1. tetragonal La8Bi5Te (I-4): r2SCAN+rVV10 orbital-resolved DOS at E_F for La 5d (eV⁻¹ per La atom) 1.39, orbital-resolved DOS at E_F for La 4f (eV⁻¹ per La atom) 0.11, orbital-resolved DOS at E_F for Bi 6s (eV⁻¹ per Bi atom) 0.007, orbital-resolved DOS at E_F for Bi 6p (eV⁻¹ per Bi atom) 0.13, orbital-resolved DOS at E_F for Te 5s (eV⁻¹ per Te atom) 0.007, orbital-resolved DOS at E_F for Te 5p (eV⁻¹ per Te atom) 0.074
2. tetragonal HgAu2SiS4 (I-42m): DFT (r2SCAN) heat of formation -0.22 eV per atom